{"formula": "As2Cs2GeNa", "sg": "Ibam", "xc": "r²SCAN+rVV10", "volume of the conventional unit cell (24 atoms) [Å³]": 752.6, "volume per atom [Å³]": 31.36}